Computed values

[r²SCAN+rVV10] Na5I4Br (space group I4/mmm): Br-site V_zz = -0.36 ×10²¹ V/m², quadrupole asymmetry parameter for bromine = 0.00, magnitude of the Br quadrupole coupling constant = 2.65 MHz, highest-frequency Br NQR line = 1.33 MHz
[r²SCAN] K3TlLa2O6 (space group C2/m): Tl-site V_zz = 7.69 ×10²¹ V/m², quadrupole asymmetry parameter for thallium = 0.16, La-site V_zz = 16.1 ×10²¹ V/m², quadrupole asymmetry parameter for lanthanum = 0.01, magnitude of the La quadrupole coupling constant = 80.0 MHz, highest-frequency La NQR line = 17.1 MHz